First-principles data

compound & functional & remark & result \\
\hline
Na(110) contact on CdUO$_{4}$(010) & r2SCAN+rVV10 with HSE06 band edges & this method failed a lab check: a barrier's change between two metals on one substrate & electron injection barrier 0.744 eV; hole injection barrier 2.76 eV \\
amorphous Si0.7Ti0.3O2 on SiGe3 & r2SCAN with hybrid band edges & a learned potential made the glass; this method failed its lab check & electron barrier height 1.945 eV; hole barrier height 4.45 eV \\
Sn(100) contact on Ba$_{2}$ZnAs$_{2}$(010) & r2SCAN+rVV10 with HSE06 band edges & this method failed a lab check: a barrier's change between two metals on one substrate & electron injection barrier 0.0751 eV; hole injection barrier 1.04 eV \\
LaSi–Si(001) interface, with segregated Ge & r2SCAN with HSE06 band edges & this method failed its lab check & electron injection barrier 0.21 eV; hole injection barrier 0.91 eV \\